tetragonal Ag4AuZn4 in I4/mmm by r²SCAN => Bader volume averaged over Ag sites 16.9 Å^3, Bader volume averaged over Au sites 20.1 Å^3, Bader volume averaged over Zn sites 13.8 Å^3
tetragonal Sr2Ni3AgAs4 in P-4m2 by r²SCAN => Bader volume averaged over Sr sites 17.4 Å^3, Bader volume averaged over Ni sites 14.3 Å^3, Bader volume averaged over Ag sites 18.7 Å^3, Bader volume averaged over As sites 21.6 Å^3
monoclinic Ca3Fe2Si4O14 in C2/c by r2SCAN+U => Bader volume averaged over Ca sites 12.3 Å^3, Bader volume averaged over Fe sites 7.7 Å^3, Bader volume averaged over Si sites 2.8 Å^3, Bader volume averaged over O sites 14.8 Å^3
K2BaPaTe4 in P2/m by r2SCAN+rVV10 => Bader volume averaged over K sites 23.3 Å^3, Bader volume averaged over Ba sites 28.7 Å^3, Bader volume averaged over Pa sites 24.3 Å^3, Bader volume averaged over Te sites 54.3 Å^3